HSE06 with spin–orbit coupling predicts that InP/AlAs0.4375Sb0.5625 on InP(001) has an electron barrier from the first layer into the second of 0.611 eV, a hole barrier from the first layer into the second of -0.516 eV, a calculated first layer's gap of 1.384 eV and a calculated second layer's gap of 1.480 eV. HSE06 with spin–orbit coupling predicts that the GaAsSb (Sb content 6.25%)–AlGaAs (Al content 75%) heterointerface on GaAs(001) has an electron barrier from the first layer into the second of 0.277 eV, a hole barrier from the first layer into the second of 0.551 eV, a calculated first layer's gap of 1.133 eV and a calculated second layer's gap of 1.961 eV. a dielectric-dependent hybrid with spin–orbit coupling gives the La$_{0.5}$Y$_{0.5}$AlO$_3$–Ba$_{0.5}$Sr$_{0.5}$TiO$_3$ heterointerface on Ba$_{0.5}$Sr$_{0.5}$GeO$_3$(001) (remark: this method failed a lab check: barrier for electrons) an electron barrier from the first layer into the second of -2.785 eV. HSE06 with spin–orbit coupling predicts that Cd0.9375Mg0.0625S/InAs0.1875P0.8125 on InP(110) (remark: this method failed a lab check: barrier for electrons) has an electron barrier from the first layer into the second of 0.097 eV. HSE06 with spin–orbit coupling predicts that the In$_{0.1875}$Al$_{0.5}$Ga$_{0.3125}$P–AlAs heterointerface on GaAs(110) has an electron barrier from the first layer into the second of -0.001 eV, a hole barrier from the first layer into the second of -0.117 eV, a calculated first layer's gap of 2.087 eV and a calculated second layer's gap of 1.969 eV. HSE06 with spin–orbit coupling gives the GaP–AlGaP (Al content 62.5%) heterointerface on GaP(001) an electron barrier from the first layer into the second of -0.376 eV, a hole barrier from the first layer into the second of 0.363 eV, a calculated first layer's gap of 2.218 eV and a calculated second layer's gap of 2.206 eV. HSE06 with spin–orbit coupling gives the MgSe–In$_{0.4375}$Al$_{0.0625}$Ga$_{0.5}$As heterointerface on GaAs$_{0.4375}$Sb$_{0.5625}$(110) (remark: this method failed a lab check: barrier for electrons) an electron barrier from the first layer into the second of -0.981 eV. HSE06 with spin–orbit coupling predicts that InP0.125Sb0.875/In0.6875Al0.0625Ga0.25Sb on InSb(001) (remark: a layer has next to no gap) has an electron barrier from the first layer into the second of 0.098 eV, a hole barrier from the first layer into the second of -0.057 eV, a calculated first layer's gap of -0.039 eV and a calculated second layer's gap of 0.001 eV. HSE06 with spin–orbit coupling gives the InAlAs (In content 6.25%)–Al$_{0.1875}$Ga$_{0.8125}$As$_{0.0625}$Sb$_{0.9375}$ heterointerface on InP(001) an electron barrier from the first layer into the second of 0.278 eV, a hole barrier from the first layer into the second of -1.12 eV, a calculated first layer's gap of 1.66 eV and a calculated second layer's gap of 0.817 eV. HSE06 with spin–orbit coupling gives GaP0.4375Sb0.5625/InP on InP(001) an electron barrier from the first layer into the second of -0.390 eV, a hole barrier from the first layer into the second of 0.773 eV, a calculated first layer's gap of 1.002 eV and a calculated second layer's gap of 1.384 eV. HSE06 with spin–orbit coupling predicts that CdS0.1875Se0.8125/Cd0.875Mg0.125S0.4375Se0.5625 on ZnTe(001) has an electron barrier from the first layer into the second of 0.175 eV, a hole barrier from the first layer into the second of 0.143 eV, a calculated first layer's gap of 1.474 eV and a calculated second layer's gap of 1.792 eV. HSE06 with spin–orbit coupling predicts that the GaN–InGaN (In content 25%) heterointerface on GaN(10$\bar{1}$0) has an electron barrier from the first layer into the second of -0.589 eV, a calculated first layer's gap of 3.22 eV and a calculated second layer's gap of 2.43 eV.